Calculated properties

Formula & Symmetry & Theory & Result & experiment \\
\hline
La2Pt2Ag & P4/mbm & DFT (r2SCAN) & elastic constant C11 102 GPa; elastic constant C12 79.3 GPa; elastic constant C13 68.9 GPa; elastic constant C33 134 GPa; elastic constant C44 29.0 GPa; elastic constant C66 29.0 GPa & - \\
Ca2Mn2Si4O11(OH)4·2H2O & C2 & r2SCAN+U & elastic constant C44 40.9 GPa; elastic constant C55 55.5 GPa; elastic constant C66 39.8 GPa; elastic constant C15 -24.4 GPa; elastic constant C25 -10.7 GPa; elastic constant C35 -14.2 GPa & - \\
Cd2OSe & Cmc21 & DFT (r2SCAN) & elastic constant C44 18.7 GPa; elastic constant C55 18.1 GPa; elastic constant C66 2.3 GPa & - \\
Ca2RhVO6 & P21/c & DFT (r2SCAN) & elastic constant C44 96.1 GPa; elastic constant C55 78.6 GPa; elastic constant C66 108 GPa; elastic constant C15 -5.2 GPa; elastic constant C25 -11.6 GPa; elastic constant C35 22.4 GPa & - \\
MnInTiSe3 & P21/m & DFT (r2SCAN) & elastic constant C46 -0.5 GPa & - \\
Zn4P6N12S & I-43m & DFT (r2SCAN) & elastic constant C11 256 GPa; elastic constant C12 121 GPa; elastic constant C44 103 GPa & - \\
CuGaSeS & Cc & DFT (r2SCAN) & elastic constant C44 49.5 GPa; elastic constant C55 49.3 GPa; elastic constant C66 22.7 GPa; elastic constant C15 -1.2 GPa; elastic constant C25 2.2 GPa; elastic constant C35 0.6 GPa & - \\
TiTaMoRh & F-43m & DFT (r2SCAN) & elastic constant C11 426 GPa; elastic constant C12 128 GPa; elastic constant C44 82.0 GPa & - \\
MnTeS4 & P2/m & r2SCAN+rVV10 & elastic constant C46 -5.5 GPa & - \\
K2Mn(SO4)2·2H2O & P-1 & r2SCAN+U & elastic constant C45 -5.1 GPa; elastic constant C46 -0.9 GPa; elastic constant C56 2.8 GPa & - \\
SrNi2Si2N & I4/mmm & DFT (r2SCAN) & elastic constant C11 176 GPa; elastic constant C12 88.1 GPa; elastic constant C13 108 GPa; elastic constant C33 297 GPa; elastic constant C44 68.8 GPa; elastic constant C66 63.1 GPa & - \\
Y6RhSe3S2 & C2/m & DFT (r2SCAN) & elastic constant C46 -8.8 GPa & - \\
RuRhGaSi & F-43m & DFT (r2SCAN) & elastic constant C11 410 GPa; elastic constant C12 157 GPa; elastic constant C44 61.5 GPa & - \\
La3Co2Zn2 & C2/m & DFT (r2SCAN) & elastic constant C46 -0.7 GPa & - \\
Pr2(C2O4)3·6H2O & P-1 & r2SCAN+rVV10 & elastic constant C11 64.2 GPa; elastic constant C12 17.6 GPa; elastic constant C13 34.0 GPa; elastic constant C22 50.6 GPa; elastic constant C23 32.9 GPa; elastic constant C33 68.0 GPa & - \\
Mg2GeO4 & Fd-3m & DFT (r2SCAN) & elastic constant C11 295 GPa; elastic constant C12 118 GPa; elastic constant C44 126 GPa & C11 = 300 GPa (spinel, single crystal, 298 K), C12 = 118 GPa (spinel, single crystal, 298 K), C44 = 126 GPa (spinel, single crystal, 298 K) \\
ScMgGaAl & Pmmm & DFT (r2SCAN) & elastic constant C44 70.4 GPa; elastic constant C55 71.1 GPa; elastic constant C66 71.3 GPa & - \\
CuAgAl2 & Cmcm & DFT (r2SCAN) & elastic constant C44 17.9 GPa; elastic constant C55 47.8 GPa; elastic constant C66 12.6 GPa & - \\
TeSe3O & P1 & r2SCAN+rVV10 & elastic constant C44 10.1 GPa; elastic constant C55 16.4 GPa; elastic constant C66 11.6 GPa; elastic constant C14 2.1 GPa; elastic constant C15 -1.2 GPa; elastic constant C16 3.8 GPa & - \\
La3Cu4Ge2 & C2/m & DFT (r2SCAN) & elastic constant C11 117 GPa; elastic constant C12 55.2 GPa; elastic constant C13 58.3 GPa; elastic constant C22 148 GPa; elastic constant C23 52.7 GPa; elastic constant C33 119 GPa & - \\
TiSn2V2S6 & C2/m & DFT (r2SCAN) & elastic constant C44 18.1 GPa; elastic constant C55 21.0 GPa; elastic constant C66 35.3 GPa; elastic constant C15 0.8 GPa; elastic constant C25 -1.9 GPa; elastic constant C35 -1.2 GPa & - \\
YSc3Ni2 & Pmc21 & DFT (r2SCAN) & elastic constant C11 111 GPa; elastic constant C12 60.6 GPa; elastic constant C13 63.3 GPa; elastic constant C22 108 GPa; elastic constant C23 55.5 GPa; elastic constant C33 91.0 GPa & - \\
C16H14O10 & P-1 & r2SCAN+rVV10 & elastic constant C11 29.3 GPa; elastic constant C12 17.4 GPa; elastic constant C13 21.9 GPa; elastic constant C22 18.1 GPa; elastic constant C23 12.2 GPa; elastic constant C33 82.8 GPa & - \\
KAuSe2 & P4/mbm & r2SCAN+rVV10 & elastic constant C11 37.6 GPa; elastic constant C12 16.7 GPa; elastic constant C13 15.9 GPa; elastic constant C33 103 GPa; elastic constant C44 10.4 GPa; elastic constant C66 14.2 GPa & - \\